First-principles data

According to r2SCAN+rVV10, HfSnS4 (P2/m) (at 300 K) has a cubic forces at classical thermal displacements percent of harmonic of 17, a four phonon percent of heat carrying phonons scattering of 13 and a tunnelling percent of conductivity of 3.
At the r2SCAN+rVV10 level, O9Sb2Si3 (P63/m, no. 176) (absolute temperature 300 K) shows a cubic forces at classical thermal displacements percent of harmonic of 13, a four phonon percent of heat carrying phonons scattering of 18 and a tunnelling percent of conductivity of 13.
According to r²SCAN, AsGd2O8V (I-4m2, no. 119) (absolute temperature 300 K) has a cubic forces at classical thermal displacements percent of harmonic of 15, a four phonon percent of heat carrying phonons scattering of 5 and a tunnelling percent of conductivity of 3.
According to r²SCAN, ordered Mg0.5Hg0.25Zn0.25S (I-42m, no. 121) (absolute temperature 300 K) has a cubic forces at classical thermal displacements percent of harmonic of 23, a four phonon percent of heat carrying phonons scattering of 24 and a tunnelling percent of conductivity of 4.
At the r²SCAN level, spinel Cr4CuFeS8 (absolute temperature 600 K) shows a cubic forces at classical thermal displacements percent of harmonic of 24, a four phonon percent of heat carrying phonons scattering of 10 and a tunnelling percent of conductivity of 4.
According to r2SCAN+U, HoVO3 (Pnma) (at 300 K) has a cubic forces at classical thermal displacements percent of harmonic of 15, a four phonon percent of heat carrying phonons scattering of 6 and a tunnelling percent of conductivity of 7.
At the r²SCAN level, CuAu2PS4 (P1) (at 300 K) shows a cubic forces at classical thermal displacements percent of harmonic of 20, a four phonon percent of heat carrying phonons scattering of 23 and a tunnelling percent of conductivity of 17.
At the r2SCAN+rVV10 level, VTe (P4/nmm) (at 600 K) shows a cubic forces at classical thermal displacements percent of harmonic of 23, a four phonon percent of heat carrying phonons scattering of 15 and a tunnelling percent of conductivity of 1.
At the r2SCAN+rVV10 level, MgSn5Te6 (C2/m, no. 12) (absolute temperature 300 K) shows a cubic forces at classical thermal displacements percent of harmonic of 26 and a four phonon percent of heat carrying phonons scattering of 17.
At the r2SCAN+U level, GeNiO4Zn (P4122, no. 91) (absolute temperature 300 K) shows a cubic forces at classical thermal displacements percent of harmonic of 14, a four phonon percent of heat carrying phonons scattering of 3 and a tunnelling percent of conductivity of 2.
According to r²SCAN, Ba4C4F2MgN8 (P21/c, no. 14) (absolute temperature 300 K) has a cubic forces at classical thermal displacements percent of harmonic of 17.
According to r²SCAN, anti-NiAs-type NNb (absolute temperature 300 K) has a cubic forces at classical thermal displacements percent of harmonic of 10, a four phonon percent of heat carrying phonons scattering of 6 and a tunnelling percent of conductivity of 0.00.
According to r2SCAN+U, Li3Fe2(PO4)3 (R-3) (at 600 K) has a cubic forces at classical thermal displacements percent of harmonic of 20, a four phonon percent of heat carrying phonons scattering of 21 and a tunnelling percent of conductivity of 49.
According to r2SCAN+rVV10, At2Ti (P-3m1, no. 164) (absolute temperature 300 K) has a cubic forces at classical thermal displacements percent of harmonic of 23, a four phonon percent of heat carrying phonons scattering of 18 and a tunnelling percent of conductivity of 1.
According to r2SCAN+rVV10, CuGeInSe4 (I-4, no. 82) (absolute temperature 600 K) has a cubic forces at classical thermal displacements percent of harmonic of 28, a four phonon percent of heat carrying phonons scattering of 22 and a tunnelling percent of conductivity of 5.
At the r2SCAN+rVV10 level, 1T-HfSe2 (absolute temperature 600 K) shows a cubic forces at classical thermal displacements percent of harmonic of 25, a four phonon percent of heat carrying phonons scattering of 11 and a tunnelling percent of conductivity of 2.
At the r2SCAN+U level, C2MgO6V (R-3, no. 148) (absolute temperature 300 K) shows a cubic forces at classical thermal displacements percent of harmonic of 12, a four phonon percent of heat carrying phonons scattering of 9 and a tunnelling percent of conductivity of 1.
According to r2SCAN+U, MoO6Sc2V (R3, no. 146) (absolute temperature 600 K) has a cubic forces at classical thermal displacements percent of harmonic of 20, a four phonon percent of heat carrying phonons scattering of 6 and a tunnelling percent of conductivity of 9.
According to r2SCAN+rVV10, I-Cu2MoS4 (I-42m) (at 300 K) has a cubic forces at classical thermal displacements percent of harmonic of 17, a four phonon percent of heat carrying phonons scattering of 10 and a tunnelling percent of conductivity of 2.
According to r²SCAN, SrAlSiN3 (P21) (at 600 K) has a cubic forces at classical thermal displacements percent of harmonic of 17, a four phonon percent of heat carrying phonons scattering of 8 and a tunnelling percent of conductivity of 7.
According to r2SCAN+rVV10, AgInSnTe4 (I-4, no. 82) (absolute temperature 300 K) has a cubic forces at classical thermal displacements percent of harmonic of 21, a four phonon percent of heat carrying phonons scattering of 17 and a tunnelling percent of conductivity of 2.
According to r²SCAN, Ag2MnS4Sn (I-42m, no. 121) (absolute temperature 300 K) has a cubic forces at classical thermal displacements percent of harmonic of 23, a four phonon percent of heat carrying phonons scattering of 35 and a tunnelling percent of conductivity of 13.
At the r²SCAN level, Cu2TiSe3 (C2/m) (at 300 K) shows a cubic forces at classical thermal displacements percent of harmonic of 21, a four phonon percent of heat carrying phonons scattering of 9 and a tunnelling percent of conductivity of 7.
According to r2SCAN+U, MnO(OH) (Pnma) (at 300 K) has a cubic forces at classical thermal displacements percent of harmonic of 17, a four phonon percent of heat carrying phonons scattering of 10 and a tunnelling percent of conductivity of 1.
According to r²SCAN, RbGeIO6 (P312) (at 300 K) has a cubic forces at classical thermal displacements percent of harmonic of 12, a four phonon percent of heat carrying phonons scattering of 11 and a tunnelling percent of conductivity of 2.
According to r²SCAN, Ca4MgN6Si2 (Fddd, no. 70) (absolute temperature 600 K) has a cubic forces at classical thermal displacements percent of harmonic of 20, a four phonon percent of heat carrying phonons scattering of 23 and a tunnelling percent of conductivity of 38.
At the r²SCAN level, AuF6Li (R-3, no. 148) (absolute temperature 300 K) shows a cubic forces at classical thermal displacements percent of harmonic of 16, a four phonon percent of heat carrying phonons scattering of 14 and a tunnelling percent of conductivity of 14.
At the r²SCAN level, As2Mg (I4122, no. 98) (absolute temperature 300 K) shows a cubic forces at classical thermal displacements percent of harmonic of 18, a four phonon percent of heat carrying phonons scattering of 8 and a tunnelling percent of conductivity of 1.
At the r²SCAN level, Sr4MgSi2N6 (Fddd) (at 600 K) shows a cubic forces at classical thermal displacements percent of harmonic of 20, a four phonon percent of heat carrying phonons scattering of 17 and a tunnelling percent of conductivity of 22.
According to r²SCAN, Cu2O3 (Fdd2, no. 43) (absolute temperature 300 K) has a cubic forces at classical thermal displacements percent of harmonic of 15, a four phonon percent of heat carrying phonons scattering of 4 and a tunnelling percent of conductivity of 2.
According to r²SCAN, Al3ClGe3Li4O12 (P-43n, no. 218) (absolute temperature 300 K) has a cubic forces at classical thermal displacements percent of harmonic of 16, a four phonon percent of heat carrying phonons scattering of 7 and a tunnelling percent of conductivity of 8.
At the r²SCAN level, Li8NbO6 (P-1) (at 300 K) shows a cubic forces at classical thermal displacements percent of harmonic of 19, a four phonon percent of heat carrying phonons scattering of 12 and a tunnelling percent of conductivity of 22.